| compound | space group | case | theory | coefficient of the T-linear term in the electronic heat capacity [mJ/(mol K²)] |
|---|---|---|---|---|
| Pd4Ni5 | #139 | - | PBEsol+DMFT | 183.51 |
| KRuO3(10-11) surface | #166 | film thickness 8.9 Å | PBEsol+DMFT | 6.130 |